First-principles data

HSE06 gives Pt3HgIn2 (P4/mmm) (remark: doubtful: it includes the strain energy of another functional's geometry) a ΔH<sub>f</sub> of -0.43 eV/atom.

r²SCAN predicts that HfO<sub>3</sub>Sn (P2<sub>1</sub>/m) has a ΔH<sub>f</sub> of -2.77 eV/atom.

r²SCAN predicts that PtGeO3 (C2/c) has a ΔH<sub>f</sub> of -1.23 eV/atom.

TM gives AlIn<sub>2</sub>La<sub>3</sub>Y<sub>3</sub>Zn<sub>3</sub> (Imm2) (remark: doubtful: it includes the strain energy of another functional's geometry) a ΔH<sub>f</sub> of -0.38 eV/atom.

SG4 predicts that Cl<sub>4</sub>Sc<sub>4</sub>Se<sub>3</sub>Te (Fmm2) (remark: doubtful: it includes the strain energy of another functional's geometry) has a ΔH<sub>f</sub> of -1.77 eV/atom.

PBEsol predicts that Ba3Sc2ZrSO8 (C2/m) has a ΔH<sub>f</sub> of -2.90 eV/atom.

r²SCAN predicts that Cu<sub>2</sub>MgSe<sub>3</sub>SiTe (Cm) has a ΔH<sub>f</sub> of -0.55 eV/atom.

PET-MAD-S 1.6 (machine-learned potential) predicts that CdMg<sub>3</sub>Te<sub>4</sub> (P-43m) has a ΔH<sub>f</sub> of -0.96 eV/atom.